{"compound": "La14ScSn", "space_group": "P4/mmm", "method": "r2SCAN", "E_coh [eV atom⁻¹]": 4.00, "crystallographic density Dx [g cm⁻³]": 6.26, "formation energy per atom including spin-orbit coupling [eV atom⁻¹]": -0.107}
{"compound": "Cs2NpSnTe4", "space_group": "P2/m", "method": "r2SCAN+rVV10", "E_coh [eV atom⁻¹]": 3.53, "crystallographic density Dx [g cm⁻³]": 5.85, "formation energy per atom including spin-orbit coupling [eV atom⁻¹]": -1.030}